Simulation summary

rutile-type NiF₂, at T = 600 K | r²SCAN+U | lattice contribution to the thermal conductivity along a within one grain of size 100 nm 5.4 W/(m K) | lattice thermal conductivity κL of an individual 100 nm crystallite along the b axis 5.4 W/(m K) | single-grain lattice thermal conductivity κl (c axis, 100 nm grain) 9.2 W/(m K)